First-principles data

* SrLa2Co3O9 (space group P-1): r2SCAN+U EFG V_zz (Sr) 2.68 ×10²¹ V/m², EFG asymmetry parameter η at the Sr site 0.10, Sr NQCC (absolute value) 19.8 MHz, maximum strontium nuclear quadrupole resonance (NQR) frequency 3.29 MHz, EFG V_zz (La) 1.31 ×10²¹ V/m², EFG asymmetry parameter η at the La site 0.33